crystal & symmetry & functional & result \\
\hline
monoclinic AsIn$_{3}$P$_{2}$ & #8 & MACE-MPA-0 (machine-learned potential) & unit cell volume 662.4 Å³; number of atoms in the cell 24; volume per atom 27.60 Å³ \\
cubic Ni & #223 & r²SCAN & unit-cell volume (8 atoms) 86.00 Å³; volume per atom 10.75 Å³ \\
hexagonal GaHf$_{4}$MgN$_{2}$ & #187 & PET-OMat-S (machine-learned potential) & volume of the conventional unit cell (8 atoms) 131.7 Å³ \\
triclinic CsGeSe$_{3}$ & #2 & PET-MAD-S 1.6+D3(BJ) (machine-learned potential) & cell volume V 326.4 Å³; number of atoms in the cell 10; volume per atom 32.64 Å³ \\
NbV3O10 & Pm & rVV10 & unit cell volume (Z = 1) 182.8 Å³; volume per atom 13.06 Å³ \\
rhombohedral Al$_{2}$GaIn$_{2}$N$_{5}$ & #160 & PBEsol & unit-cell volume (hexagonal axes) 377.5 Å³; number of atoms in the cell 30 \\
monoclinic O$_{3}$PTl & #14 & r²SCAN & unit cell volume 327.8 Å³; number of atoms in the cell 20 \\
orthorhombic Cu$_{2}$O$_{5}$Y$_{2}$ & #33 & r²SCAN & unit cell volume (Z = 4) 472.0 Å³; volume per atom 13.11 Å³ \\
orthorhombic O$_{8}$Si$_{3}$Sn & #65 & PBEsol & unit cell volume 213.2 Å³; number of formula units Z 2 \\
Co2IrGa3 & P4/mmm & r²SCAN & unit-cell volume (Z = 1) 74.46 Å³ \\
hexagonal BiIn$_{7}$ & #187 & PBE & unit cell volume (Z = 1) 228.6 Å³ \\
Zn2Hg2SeTe3 & Cm & PET-OMAD-S (machine-learned potential) & unit cell volume 475.7 Å³; number of atoms in the cell 16 \\